Computed values

compound  space group  case  method  remark  result
B1 Li1 Se2  I-42d  -  r2SCAN  -  strong-absorption onset (α = 10 μm⁻¹) 4.170 eV; reflectivity at 589 nm 19.86 %; 589 nm refractive index 2.608; imaginary refractive index (589 nm) 0.000; 193 nm refractive index 2.547; imaginary refractive index (193 nm) 2.477
Bi1 F1 Rb4  Cmcm  -  r2SCAN  -  r2SCAN band gap without spin-orbit coupling 0.43 eV
MnGaSe3  Pnma  at 600 K  r2SCAN  -  cubic anharmonicity of the forces at classical thermal amplitudes as a percentage of the harmonic term 29; four-phonon scattering as a percentage of all scattering of heat-carrying phonons 13; wave-like tunneling share of κL in percent 16
Ag1 Al5 Ca1 Pt1  Imm2  -  r2SCAN  -  density of electronic states at εF 0.25 per eV per atom
Ba2La2Bi2P  I4/mmm  -  r2SCAN+rVV10  -  unscreened Drude ħω_p 2.00 eV; minimum Drude plasma frequency over polarization directions 1.13 eV; lowest plasmon energy ħω_pl 9.93 eV; total solar absorptance of an opaque surface 65 %; daylight transmittance of a 10 nm film 36 %; width of the hyperbolic region 0.00 eV
Pt(111) on Sr2TiO4(001)  -  -  r2SCAN+rVV10  this method failed a lab check: a work of adhesion's change between two substrates  equilibrium wetting angle θeq 115 deg
Ge4SiC  P3m1  -3% biaxial strain in the (0001) plane  GFN1-xTB (tight binding)  -  mean atomic volume 19 Å³/atom
Bi1 K1 Li2  Pmmn  -  r2SCAN+rVV10 shifted to the HSE06 gap  -  RI at 589 nm (along a) 3.20; refractive index along the b axis at 589 nm 3.21; nc(589 nm) 3.56